Task: estimate the r²SCAN+U result for CaTi2O4-type Fe3O4.
Answer: Fe root mean square displacement (1D RMSD) at 298 K 0.076 Å and O root mean square displacement (1D RMSD) at 298 K 0.076 Å

Task: estimate the r²SCAN result for TaW intermetallic in #74.
Answer: Ta root mean square displacement (1D RMSD) at 298 K 0.054 Å and W root mean square displacement (1D RMSD) at 298 K 0.052 Å

Task: estimate the r²SCAN result for the gadolinium fluoride GdF3 in #62.
Answer: Gd root mean square displacement (1D RMSD) at 298 K 0.066 Å and F root mean square displacement (1D RMSD) at 298 K 0.094 Å

Q: What does r²SCAN give for AuP in Imma?
A: The Au root mean square displacement (1D RMSD) at 298 K is 0.125 Å and the P root mean square displacement (1D RMSD) at 298 K is 0.101 Å.

Q: What does r²SCAN give for the sodium aluminum arsenide Na3AlAs2 in #72?
A: The Na root mean square displacement (1D RMSD) at 298 K is 0.176 Å, the Al root mean square displacement (1D RMSD) at 298 K is 0.109 Å and the As root mean square displacement (1D RMSD) at 298 K is 0.116 Å.

Task: estimate the r²SCAN+rVV10 result for CsFe2S3 in Cmcm.
Answer: Cs root mean square displacement (1D RMSD) at 298 K 0.144 Å, Fe root mean square displacement (1D RMSD) at 298 K 0.115 Å and S root mean square displacement (1D RMSD) at 298 K 0.128 Å

Task: estimate the r²SCAN+rVV10 result for the bismuth tin selenide Bi2Sn4Se7 in #12.
Answer: Bi root mean square displacement (1D RMSD) at 298 K 0.125 Å, Sn root mean square displacement (1D RMSD) at 298 K 0.128 Å and Se root mean square displacement (1D RMSD) at 298 K 0.127 Å

Q: What does r²SCAN give for orthorhombic SrRuO3?
A: The Sr root mean square displacement (1D RMSD) at 298 K is 0.081 Å, the Ru root mean square displacement (1D RMSD) at 298 K is 0.051 Å and the O root mean square displacement (1D RMSD) at 298 K is 0.085 Å.